formula & symmetry & system & functional & remark & result \\
\hline
ordered Mg$_{0.2}$Hg$_{0.8}$Te & No. 156 & - & r2SCAN+rVV10 & - & states at Fermi level with spin-orbit coupling 0.00 per eV per atom \\
BaZn(BO$_{3}$)F & No. 174 & - & HSE & - & electronic permittivity 2.79; refractive index 1.67; birefringence 0.045; reflectance below the gap 0.063; electronic polarisability 8.50 Å³ per formula unit \\
(010) VNiGe surface & No. 11 & film thickness 4.0 Å & HSEsol+SOC & doubtful: it includes the strain energy of another functional's geometry & surface energy 2.21 J/m² \\
ZrSn$_{3}$S$_{7}$Se & No. 156 & - & HSE06+D3(BJ) & - & mean electron effective mass 0.54 electron masses \\
RbTlMnBr$_{4}$ & No. 11 & - & r2SCAN+U+rVV10 & - & mean electron effective mass 0.96 electron masses \\
beta-V$_{2}$O(PO$_{4}$) & No. 141 & (110) surface plane, terminated by a half-occupied layer of V$_{2}$O$_{4}$ over OP, V$_{2}$O$_{4}$ and OP & r²SCAN & - & moment within spheres of topmost atoms (V) 1.80 μB \\
K$_{5}$Y$_{2}$Si$_{4}$O$_{13}$F & No. 11 & F monovacancy (V$_{\mathrm{F}}$) & r2SCAN with HSE06 band edges & further charges may be stable & unpaired electrons (charge +1) 0.00; unpaired electrons (charge 0) 1; unpaired electrons (charge -1) 0.00 \\
Sr2Pt4Al3Ge & P-4m2 & - & r²SCAN & - & electrons per atom (filled shells, Ge 4p) 3.0; band centre from the Fermi level (filled shells, Ge 4p) -3.48 eV \\
AgHfIrS4 & Ima2 & - & r2SCAN+rVV10 & - & computed band gap 1.15 eV \\
Ag$_{7}$Cu$_{2}$Sn$_{3}$ & No. 156 & - & r²SCAN & - & density of states within about 0.4 eV of the Fermi level 0.307 states/eV per atom \\
Pd$_{5}$Ge$_{7}$ & No. 107 & - & SG4 & - & density of states within about 0.4 eV of the Fermi level 0.384 states/eV per atom \\
IrPtP$_{4}$ & No. 14 & - & evGW0 from r2SCAN & - & least direct gap by evGW0 1.32 eV \\
Ag$_{4}$WO$_{5}$ & No. 87 & - & PET-OMAD-S (machine-learned potential) & without LO-TO splitting & highest zone-center phonon frequency 696 cm⁻¹ \\
GdAg2O4 & C2/c & - & r2SCAN shifted to the HSE06 gap & - & refractive index at long wavelengths 2.77; electronic permittivity 7.70; refractive index at 589 nm 2.43; birefringence at long wavelengths 0.276; birefringence at 589 nm 0.908; onset of direct absorption at 1 per μm 1.73 eV \\
AlSb & F-43m & neutral Sb vacancy, Sb-rich & r2SCAN+rVV10 & - & unrelaxed formation energy 4.60 eV; change of net moment 1 μB \\
K2LaBiTe4 & P2/m & at 300 K & r2SCAN+rVV10 & - & cubic forces at classical thermal displacements percent of harmonic 23; four phonon percent of heat carrying phonons scattering 11; tunnelling percent of conductivity 10 \\